Calculated properties

CuHg2GaTeS3 (P1) by r²SCAN+SOC → volume 23.9 Å³ per atom
NbV5Ru4 (P4/mmm) by r²SCAN with spin–orbit coupling → magnetic anisotropy constant -0.17 MJ/m³, magnetic anisotropy energy -0.050 meV per magnetic atom
ScTiSb (P4/nmm, tetragonal) by r2SCAN → mean Bader basin volume (Sc) 12.8 Å³, mean Bader basin volume (Ti) 15.0 Å³, mean Bader basin volume (Sb) 35.1 Å³
BaNi2SnSb (P4/nmm, tetragonal), (100) slab, slab thickness = 9.0 Å by r²SCAN+rVV10 → surface energy 0.98 J/m²
PbSe3 (Pnma, orthorhombic) by r²SCAN+rVV10 → bulk modulus 27 GPa
NaBS2 (R-3c, rhombohedral) by r2SCAN → electron Frohlich coupling 5.53, hole Frohlich coupling 3.58, hole polaron binding 92 meV, hole polaron mass 2.0 m_e, mean longitudinal polar phonon 25 meV
Cd2Mn3O8 (C2/m, monoclinic), (110) slab, slab thickness = 10.0 Å by HISS (remark: not the ground state) → surface ionization energy 7.66 eV
LaAuGa2Al (Imm2, orthorhombic) by r2SCAN → theoretical band gap 0.00 eV
GdPt2Sn (P63/mmc, hexagonal) by r2SCAN → sizes of spin moments (with spin-orbit coupling, Gd) 7.04 μB, net spin moment (with spin-orbit coupling) 7.23 μB per formula unit
Ga2Si2O7 (P21/c, monoclinic), F on the O site, on the 4e position, fractional coordinates 0.3, 0.51, 0.15 by r²SCAN with HSE06 band edges → transition level above valence band (+1/0) 4.42 eV, transition level below conduction band (+1/0) 1.41 eV
Ta6Nb5Al (Immm, orthorhombic) by r2SCAN → interband ε2 (0.5 eV) 156, interband ε2 (0.75 eV) 117, interband ε2 (1 eV) 72, interband ε2 (1.25 eV) 46, interband ε2 (1.5 eV) 28, interband ε2 (2 eV) 15
bilayer FeGa2S4 by r²SCAN+rVV10 (remark: this method failed a lab check: work of separation) → work of separation 0.263 J/m²
CsAgYBr5 (C2/c, monoclinic) by r²SCAN+rVV10 → energy above hull 56 meV/atom, cohesive energy 3.64 eV/atom, density 4.22 g/cm³
Ta3Al3B (Fd-3m, cubic) by r2SCAN → states at the Fermi level per eV per atom of its element (Ta 5d) 0.46, states at the Fermi level per eV per atom of its element (Al 3p) 0.11, states at the Fermi level per eV per atom of its element (B 2p) 0.11
Ta6CN (P-31c) by r2SCAN → absorption of a small sphere in water (400 to 700 nm) 11 μm²/μm³, absorption of a small sphere in water (700 to 1350 nm) 4.6 μm²/μm³
SrGe5Br12 (C2/m) by r²SCAN+rVV10 shifted to the HSE06 gap → onset of direct absorption at 1 per μm 3.42 eV, theoretical onset above band gap 0.48 eV, onset of direct absorption at 10 per μm 3.98 eV, direct absorption at 589 nm 0.00 per μm, efficiency of an ideal solar cell 0.5 μm thick by direct absorption 2.6 %
Cu2GaAlSe2S2 (C2, monoclinic), calculated at 300 K by r2SCAN → lattice thermal conductivity 6.4 W/(m K), isotopically pure lattice thermal conductivity 6.4 W/(m K), lattice thermal conductivity in 100 nm grains 2.6 W/(m K), lattice thermal diffusivity 3.4 mm²/s, isochoric heat capacity 1.88 MJ/(m³ K), heat capacity weighted anharmonic linewidth percent of frequency 2.6
Ca5PtAu4 (P4/mmm, tetragonal) by r2SCAN → interband ε2 (0.5 eV) 19, interband ε2 (0.75 eV) 4.5, interband ε2 (1 eV) 3.6, interband ε2 (1.25 eV) 15, interband ε2 (1.5 eV) 9.2, interband ε2 (2 eV) 8.3
La2Ir5Zn5 (Pmmm, orthorhombic) by r2SCAN → interband ε2 (3 eV) 11, interband ε2 (5 eV) 7.1
Sn3O4 (Pbam, orthorhombic) by r2SCAN → highest phonon frequency 625 cm-1, mean phonon frequency 293 cm-1, Debye temperature of the mean phonon frequency 561 K, widest phonon gap 0 cm-1, zero point energy 54.4 meV/atom, isochoric specific heat at 298 K 0.341 J/(g K)
V12Rh3Ir (Pmmm, orthorhombic) by r2SCAN → permittivity at 633 nm (ε1) -12, permittivity at 633 nm (ε2) 43
Ba3CeTh2As6 (C2/m) by r²SCAN+rVV10 → formation energy -1.55 eV per atom
Ag2BeSnSe4 (I-4), Nd on Ag's site, site 2c at 0 0.5 0.25 by r²SCAN+rVV10 with HSE06 band edges (remark: further charges may be stable) → zero phonon line (hole capture at charge +1) 1.03 eV, relaxation energy (hole capture at charge +1) 0.37 eV, mean phonon energy (hole capture at charge +1) 22 meV, classical barrier to nonradiative capture (hole capture at charge +1) 0.29 eV, emission peak if radiative (hole capture at charge +1) 0.66 eV, emission width at 300 K (hole capture at charge +1) 0.34 eV
Ca5SnSe6 (C2/m) by r²SCAN+rVV10 → rms displacement at 298 K (Se, a) 0.095 Å, rms displacement at 298 K (Se, b) 0.096 Å, rms displacement at 298 K (Se, c) 0.096 Å